Computed values

Fe3SnCd2 (P4/mmm), on the lattice of Fe3GaCd2
functional: GGA-PBEsol
mean nearest-neighbor separation: 2.706 Å
mean bond length between the Sn site and its 12 nearest neighbours: 2.703 Å

orthorhombic C₃H₅Br₅NNb (Pna2₁), at the lattice parameters of C₃H₅Cl₅NNb
functional: r2SCAN+D3(BJ)
mean nearest-neighbor separation: 1.635 Å
average first-shell bond length around the Br site: 2.472 Å